HSE06+SOC gives electrons in SnTe (space group R3m) a thermopower S with 1e+20 carriers/cm³ at 600 K of -152 μV K⁻¹ and a thermopower S with 1e+21 carriers/cm³ at 600 K of -97 μV K⁻¹.

HSE06+SOC predicts that electrons as charge carriers in cubic barium titanate (space group Pm-3m, #221) has a thermopower S with 1e+18 carriers/cm³ at 600 K of -704 μV K⁻¹, a thermopower S with 1e+19 carriers/cm³ at 600 K of -506 μV K⁻¹, a thermopower S with 1e+20 carriers/cm³ at 600 K of -311 μV K⁻¹ and a thermopower S with 1e+21 carriers/cm³ at 600 K of -134 μV K⁻¹.

r²SCAN+SOC predicts that electrons as charge carriers in triclinic ScNH3Br3 (space group P-1, #2) (remark: The electrons are so heavy that they may hop rather than move in bands, which the calculation assumes) has a thermopower S with 1e+18 carriers/cm³ at 600 K of -758 μV K⁻¹, a thermopower S with 1e+19 carriers/cm³ at 600 K of -560 μV K⁻¹, a thermopower S with 1e+20 carriers/cm³ at 600 K of -361 μV K⁻¹ and a thermopower S with 1e+21 carriers/cm³ at 600 K of -163 μV K⁻¹.

r²SCAN+SOC predicts that holes in Sr6CaHf(BO3)6 (space group R-3) (remark: The holes are so heavy that they may hop rather than move in bands, which the calculation assumes) has a thermopower S with 1e+18 carriers/cm³ at 600 K of 811 μV K⁻¹, a thermopower S with 1e+19 carriers/cm³ at 600 K of 612 μV K⁻¹, a thermopower S with 1e+20 carriers/cm³ at 600 K of 414 μV K⁻¹ and a thermopower S with 1e+21 carriers/cm³ at 600 K of 214 μV K⁻¹.

HSE06+SOC predicts that holes in the valence band of anti-NiAs-type niobium nitride has a thermopower S with 1e+18 carriers/cm³ at 600 K of 14 μV K⁻¹, a thermopower S with 1e+19 carriers/cm³ at 600 K of 14 μV K⁻¹, a thermopower S with 1e+20 carriers/cm³ at 600 K of 14 μV K⁻¹ and a thermopower S with 1e+21 carriers/cm³ at 600 K of 16 μV K⁻¹.

r²SCAN+SOC gives electrons as charge carriers in defect-spinel aluminum sulfide a thermopower S with 1e+18 carriers/cm³ at 600 K of -526 μV K⁻¹, a thermopower S with 1e+19 carriers/cm³ at 600 K of -333 μV K⁻¹, a thermopower S with 1e+20 carriers/cm³ at 600 K of -167 μV K⁻¹ and a thermopower S with 1e+21 carriers/cm³ at 600 K of -50 μV K⁻¹.

HSE06+SOC predicts that holes in Sb2SiTe4 (space group R-3m) has a thermopower S with 1e+19 carriers/cm³ at 600 K of 290 μV K⁻¹ and a thermopower S with 1e+20 carriers/cm³ at 600 K of 199 μV K⁻¹.

HSE06+SOC gives holes in the valence band of spinel silicon nitride a thermopower S with 1e+18 carriers/cm³ at 600 K of 794 μV K⁻¹, a thermopower S with 1e+19 carriers/cm³ at 600 K of 595 μV K⁻¹, a thermopower S with 1e+20 carriers/cm³ at 600 K of 397 μV K⁻¹ and a thermopower S with 1e+21 carriers/cm³ at 600 K of 202 μV K⁻¹.

r²SCAN+SOC gives electrons in Zn2InO2(PO4) (space group C2/c) a thermopower S with 1e+18 carriers/cm³ at 600 K of -447 μV K⁻¹, a thermopower S with 1e+19 carriers/cm³ at 600 K of -253 μV K⁻¹ and a thermopower S with 1e+20 carriers/cm³ at 600 K of -93 μV K⁻¹.

HSE06+SOC predicts that holes in the valence band of monoclinic Bi3O4Cl (space group C2/c, #15) has a thermopower S with 1e+18 carriers/cm³ at 600 K of 737 μV K⁻¹, a thermopower S with 1e+19 carriers/cm³ at 600 K of 539 μV K⁻¹, a thermopower S with 1e+20 carriers/cm³ at 600 K of 340 μV K⁻¹ and a thermopower S with 1e+21 carriers/cm³ at 600 K of 139 μV K⁻¹.

r²SCAN+SOC gives electrons as charge carriers in trigonal Sr3Ga3Ge2NbO14 (space group P321, #150) a thermopower S with 1e+18 carriers/cm³ at 600 K of -629 μV K⁻¹, a thermopower S with 1e+19 carriers/cm³ at 600 K of -432 μV K⁻¹, a thermopower S with 1e+20 carriers/cm³ at 600 K of -245 μV K⁻¹ and a thermopower S with 1e+21 carriers/cm³ at 600 K of -93 μV K⁻¹.

HSE06+SOC gives electrons as charge carriers in triclinic W2Ca2SrBa3O12 (space group P1, #1) a thermopower S with 1e+18 carriers/cm³ at 600 K of -691 μV K⁻¹, a thermopower S with 1e+19 carriers/cm³ at 600 K of -493 μV K⁻¹, a thermopower S with 1e+20 carriers/cm³ at 600 K of -298 μV K⁻¹ and a thermopower S with 1e+21 carriers/cm³ at 600 K of -116 μV K⁻¹.

HSE06+SOC predicts that electrons in α-KNO3 (space group Pnma) has a thermopower S with 1e+18 carriers/cm³ at 600 K of -671 μV K⁻¹, a thermopower S with 1e+19 carriers/cm³ at 600 K of -473 μV K⁻¹, a thermopower S with 1e+20 carriers/cm³ at 600 K of -278 μV K⁻¹ and a thermopower S with 1e+21 carriers/cm³ at 600 K of -112 μV K⁻¹.

r²SCAN+SOC gives holes in the valence band of chalcopyrite-ordered GaSb0.5As0.5 (remark: The undoped crystal's own electrons and holes change the coefficient by 10 μV/K or more up to 10¹⁸ per cm³ at 900 K, and the second set's often at heavier doping and lower temperature too. Those values hang on the gap, and on giving electrons and holes the same relaxation time. r2SCAN usually makes a gap too narrow. HSE06 gives these bands a gap of 0.97 eV) a thermopower S with 1e+18 carriers/cm³ at 600 K of 511 μV K⁻¹, a thermopower S with 1e+19 carriers/cm³ at 600 K of 320 μV K⁻¹, a thermopower S with 1e+20 carriers/cm³ at 600 K of 152 μV K⁻¹ and a thermopower S with 1e+21 carriers/cm³ at 600 K of 61 μV K⁻¹.

r²SCAN+SOC gives electrons as charge carriers in tetragonal CdAg2SiSe4 (space group I-42m, #121) (remark: The undoped crystal's own electrons and holes change the coefficient by 10 μV/K or more up to 10¹⁸ per cm³ at 900 K, and the second set's often at heavier doping and lower temperature too. Those values hang on the gap, and on giving electrons and holes the same relaxation time. r2SCAN usually makes a gap too narrow. HSE06 gives these bands a gap of 1.40 eV) a thermopower S with 1e+18 carriers/cm³ at 600 K of -325 μV K⁻¹, a thermopower S with 1e+19 carriers/cm³ at 600 K of -148 μV K⁻¹ and a thermopower S with 1e+20 carriers/cm³ at 600 K of -48 μV K⁻¹.

r²SCAN+SOC predicts that holes in the valence band of orthorhombic titanium tin oxide (Ti2Sn3O10) (space group Cmm2, #35) has a thermopower S with 1e+18 carriers/cm³ at 600 K of 646 μV K⁻¹, a thermopower S with 1e+19 carriers/cm³ at 600 K of 448 μV K⁻¹, a thermopower S with 1e+20 carriers/cm³ at 600 K of 253 μV K⁻¹ and a thermopower S with 1e+21 carriers/cm³ at 600 K of 93 μV K⁻¹.